| formula | symmetry | functional | remark | result |
|---|---|---|---|---|
| Pb2TiSnO6 | Fm-3m | PBE+U | - | unit-cell volume 534.0 Å³; number of atoms in the cell 40; volume per atom 13.35 Å³ |
| AuCu2AsSeS3 | Cm | PBE | - | unit-cell volume 335.5 Å³; number of atoms in the cell 16 |
| Mg6SeTe5 | P-3m1 | PBEsol | - | unit-cell volume 297.7 Å³; number of formula units Z 1 |
| Ni3Sn4 | C2/m | r2SCAN+SOC | - | unit-cell volume 247.7 Å³; number of formula units Z 2 |
| ZrMn4Al | F-43m | r²SCAN | - | unit-cell volume 356.4 Å³; number of atoms in the cell 24; volume per atom 14.85 Å³ |
| SiPS3 | Pc | rVV10 | - | unit-cell volume (20 atoms) 465.0 Å³; volume per atom 23.25 Å³ |
| La2SnGe | Pm | SevenNet-l3i5 (machine-learned potential) | - | unit-cell volume 118.8 Å³; number of formula units Z 1; volume per atom 29.70 Å³ |
| Sc3NbPd12 | P4/mmm | r²SCAN | - | unit-cell volume 249.1 Å³; number of formula units Z 1 |
| Zn2GaAl4 | R-3m | r²SCAN | - | unit-cell volume (hexagonal axes) 329.7 Å³; number of formula units Z 3 |
| WMoF6 | R-3 | r2SCAN+U | - | unit-cell volume (hexagonal axes, 24 atoms) 341.3 Å³; volume per atom 14.22 Å³ |
| KFe4Sb12 | Im-3 | r²SCAN | - | unit-cell volume 792.2 Å³; number of atoms in the cell 34 |
| MoPt2 | I4/mmm | r²SCAN | - | unit-cell volume (6 atoms) 91.28 Å³; volume per atom 15.21 Å³ |
| SrNiHf2O6 | Pmma | r2SCAN+U | - | unit-cell volume (Z = 8) 1035 Å³; volume per atom 12.94 Å³ |
| BeHg3Te4 | Amm2 | r2SCAN+D3(BJ) | - | unit-cell volume (Z = 2) 502.7 Å³ |
| Ca6Ag6As5P | P-6 | PET-OMat-S (machine-learned potential) | - | unit-cell volume 388.5 Å³; number of formula units Z 1 |
| CdPtH6 | R-3 | LDA | - | unit-cell volume (hexagonal axes, Z = 3) 206.0 Å³ |
| LuIn2AuO6 | P-1 | MACE-MPA-0 (machine-learned potential) | - | unit-cell volume 130.0 Å³; number of formula units Z 1; volume per atom 13.00 Å³ |
| CsHIF7 | P-1 | PBE | - | unit-cell volume 371.8 Å³; number of formula units Z 2 |
| TiV3O6 | R3 | PBEsol | doubtful | unit-cell volume (hexagonal axes, Z = 3) 287.4 Å³ |
| ordered HgS0.5Se0.5 | P3m1 | PET-MAD-S 1.6 (machine-learned potential) | - | unit-cell volume (16 atoms) 447.2 Å³ |
| NbO(AsO4) | P4/n | r²SCAN | - | unit-cell volume 176.0 Å³; number of atoms in the cell 14; volume per atom 12.57 Å³ |
| L12 Ni3Sn | Pm-3m | PET-OMAD-S (machine-learned potential) | - | unit-cell volume (4 atoms) 49.70 Å³ |
| CaNb3O6 | Immm | r²SCAN | - | unit-cell volume (Z = 4) 487.6 Å³ |
| CuO | P42/mmc | LDA | - | unit-cell volume 41.98 Å³; number of formula units Z 2 |
| Hf3N4 | Fd-3m | PBEsol | - | unit-cell volume 725.2 Å³; number of formula units Z 8 |
| K2ThCu2S4 | C2/m | HISS | - | unit-cell volume (18 atoms) 420.4 Å³; volume per atom 23.36 Å³ |
| SrNiCu2 | R-3m | PBEsol | - | unit-cell volume (hexagonal axes, Z = 3) 223.0 Å³ |
| RuMo5Cu2 | P-6m2 | PBEsol | - | unit-cell volume (Z = 1) 115.1 Å³; volume per atom 14.39 Å³ |
| Zr2AgAl | Pmmm | PBEsol | - | unit-cell volume 75.64 Å³; number of formula units Z 1 |
| SmAgTiO4 | P-421m | r²SCAN | - | unit-cell volume 359.5 Å³; number of formula units Z 4 |
| orthorhombic HoAlO3 | - | r²SCAN | - | unit-cell volume 201.2 Å³; number of formula units Z 4 |
| HfInSn | Cmcm | SevenNet-0 (machine-learned potential) | - | unit-cell volume (Z = 4) 272.8 Å³ |